DFT results

formula	space group	experiment	functional	remark	result
CrIr2Co	Pmmn	-	PBEsol+DMFT	-	electronic heat capacity coefficient γ 10.196 mJ/(mol K²)
Sr4Ru4O11	P1	-	r2SCAN	-	energy above hull 98 meV/atom; cohesive energy 5.31 eV/atom; states at Fermi level 0.18 per eV per atom; unenhanced Sommerfeld coefficient 8.0 mJ/(mol K²); density 6.37 g/cm³
AcO	P-3m1	-	r2SCAN+rVV10, harmonic	-	ratio of the lowest phonon gap's upper edge to its lower (1 if there is no gap) by r2SCAN 1.06; zero-point energy by r2SCAN 38.0 meV per atom; vibrational entropy at 298 K by r2SCAN 67.8 J/(mol K)
YCo2Si2	I4/mmm	-	r2SCAN	-	vibrational entropy (50 K) 4.5 J/(mol K); vibrational entropy (100 K) 25.0 J/(mol K); vibrational entropy (200 K) 74.5 J/(mol K); vibrational entropy (298 K) 114.5 J/(mol K); vibrational entropy (600 K) 195.0 J/(mol K); vibrational entropy (1000 K) 257.0 J/(mol K)
LiSr2RuO6	P21/c	-	r2SCAN	-	energy above hull 11 meV/atom; cohesive energy 4.92 eV/atom; states at Fermi level 0.38 per eV per atom; unenhanced Sommerfeld coefficient 8.8 mJ/(mol K²); density 5.29 g/cm³
La2Ni3AlSn4	P-4m2	-	r2SCAN	-	energy above hull 126 meV/atom; cohesive energy 4.41 eV/atom; states at Fermi level 0.43 per eV per atom; unenhanced Sommerfeld coefficient 10.1 mJ/(mol K²); density 7.54 g/cm³; formation energy with spin-orbit coupling -0.567 eV/atom
rock-salt SnSb	Fm-3m	SnSb (phase not stated): linear thermal expansion coefficient 15.8 10⁻⁶/K (298 K)	PBEsol	-	mean linear thermal expansion coefficient at 300 K 16.70 10⁻⁶/K; mean Grüneisen parameter at 300 K 2.057; heat capacity at constant pressure at 300 K 51.22 J/(mol K); entropy at 298.15 K 94.68 J/(mol K)
CoSbS	Pbca	-	r2SCAN	-	vibrational entropy (50 K) 4.2 J/(mol K); vibrational entropy (100 K) 19.2 J/(mol K); vibrational entropy (200 K) 51.9 J/(mol K); vibrational entropy (298 K) 77.4 J/(mol K); vibrational entropy (600 K) 126.6 J/(mol K); vibrational entropy (1000 K) 164.1 J/(mol K)
Y3Ni4B4C3	I4/mmm	-	r2SCAN	-	energy above hull 1 meV/atom; cohesive energy 6.20 eV/atom; states at Fermi level 0.29 per eV per atom; unenhanced Sommerfeld coefficient 9.5 mJ/(mol K²); density 6.01 g/cm³
NaAg3S2	Fd-3m	-	r2SCAN	-	vibrational entropy (50 K) 72.0 J/(mol K); vibrational entropy (100 K) 134.4 J/(mol K); vibrational entropy (200 K) 220.2 J/(mol K); vibrational entropy (298 K) 275.4 J/(mol K); vibrational entropy (600 K) 378.0 J/(mol K); vibrational entropy (1000 K) 453.6 J/(mol K)
FeCo	Amm2	-	PBEsol+DMFT	doubtful: the result may owe much to the strain of another method's geometry	electronic heat capacity coefficient γ 14.424 mJ/(mol K²)
Ca3Au8Sb	R3m	-	r2SCAN	-	energy above hull 104 meV/atom; cohesive energy 3.57 eV/atom; states at Fermi level 0.33 per eV per atom; unenhanced Sommerfeld coefficient 9.2 mJ/(mol K²); density 11.91 g/cm³; formation energy with spin-orbit coupling -0.566 eV/atom